Computed values

Formula; Symmetry; Case; Functional; Result
Ga₂Ge₂O₇; C2/c, no. 15; interstitial H atom; the study of a defect in DD-RSH-CAM (with r²SCAN's lattice and size correction); "donor level below the CBM (DD-RSH-CAM) 0.87 eV; defect acceptor ionization energy EA − EV from DD-RSH-CAM 6.17 eV; deepest defect level from the nearest band edge (DD-RSH-CAM) 0.87 eV; formation energy of interstitial H⁺ with the Fermi level at the valence band maximum (DD-RSH-CAM, H₂ gas reference) -4.33 eV"
lithium triniobate; P2₁/c, no. 14; Mg on the Nb site; the study of a defect in DD-RSH-CAM (with r²SCAN's lattice and size correction); "donor level below the CBM (DD-RSH-CAM) 3.64 eV; defect acceptor ionization energy EA − EV from DD-RSH-CAM 2.66 eV; deepest defect level from the nearest band edge (DD-RSH-CAM) 2.66 eV"
Zn5Al2S8; I-4m2; Fe on Zn's site; the study of a defect in DD-RSH-CAM (with r²SCAN's lattice and size correction); "donor level below the CBM (DD-RSH-CAM) 3.28 eV; deepest defect level from the nearest band edge (DD-RSH-CAM) 0.96 eV"